Task: estimate the DFT (LDA) result for TiCu2 (Cmcm) (remark: doubtful: it includes the strain energy of another functional's geometry).
Answer: energy relative to the P6/mmm phase 11.39 meV/atom